Calculated properties

- tetragonal Zr2Ti [I4/mmm, No. 139]: OFR2 density of states within about 0.4 eV of the Fermi level 1.718 states/eV per atom
- Sn7Ge2Si5 [Imm2], Ga substituting for Sn (site 6 of 7), 1 in 14: DFT (r2SCAN) density of states within about 0.4 eV of the Fermi level 0.122 states/eV per atom
- tetragonal CoNi3Al4 [P4/mmm, No. 123], Fe_Co defect, on 1 of 8 sublattice sites: DFT (PBEsol) density of states within about 0.4 eV of the Fermi level 0.515 states/eV per atom, spin polarisation near the Fermi level -0.18 %, net spin moment of the cell 3.179 μB, largest spin moment on one atom 0.495 μB
- hexagonal Pd2Ge [P-62m], Bi substituting for Ge (site 1 of 2), 16.7% Bi: hybrid DFT (HSE06) density of states within about 0.4 eV of the Fermi level 0.155 states/eV per atom
- orthorhombic Hf5Ru6Sn [Immm, No. 71]: DFT (r2SCAN) density of states within about 0.4 eV of the Fermi level 0.158 states/eV per atom
- hexagonal SmAgPb [P6_3mc, No. 186]: DFT (PBEsol) density of states within about 0.4 eV of the Fermi level 3.014 states/eV per atom, spin polarisation near the Fermi level 82.64 %, largest spin moment on one atom 5.629 μB
- TaCu6Al5 [Cmmm], +0.8% biaxial strain in the (001) plane: hybrid DFT (HSE06) density of states within about 0.4 eV of the Fermi level 0.304 states/eV per atom, energy relative to the unstrained cell 0.743 meV/atom, mean in-plane stress, positive in tension 0.913 GPa
- hexagonal Ti2ZnAl3 [P6_3/mmc, No. 194]: hybrid DFT (HSE06) density of states within about 0.4 eV of the Fermi level 0.446 states/eV per atom, shear modulus (Hill average) 94.21 GPa, Young's modulus (Hill average) 224.0 GPa, elastic constant C11 251.8 GPa, elastic constant C12 45.82 GPa, elastic constant C13 57.41 GPa
- A15 Nb3Pt [Pm-3n, No. 223], Pb_Nb defect, doped with 4.17% lead: r2SCAN+SOC density of states within about 0.4 eV of the Fermi level 0.908 states/eV per atom
- monoclinic Y6ZnTe3S2 [C2/m, No. 12], P_Te defect (site 1 of 2), on 1 of 9 sublattice sites: optB88-vdW density of states within about 0.4 eV of the Fermi level 0.434 states/eV per atom
- tetragonal Sc4Ru3Pd [P4/mmm, No. 123], v_Pd⁰ defect, 32-atom supercell: DFT-LDA density of states within about 0.4 eV of the Fermi level 0.645 states/eV per atom
- orthorhombic BaZn2 [Imma, No. 74]: DFT (r2SCAN) density of states within about 0.4 eV of the Fermi level 0.638 states/eV per atom, shear modulus (Hill average) 9.04 GPa, Young's modulus (Hill average) 24.75 GPa, Poisson's ratio (Hill average) 0.368, longitudinal speed of sound in a polycrystal 2.744 km/s, transverse speed of sound in a polycrystal 1.252 km/s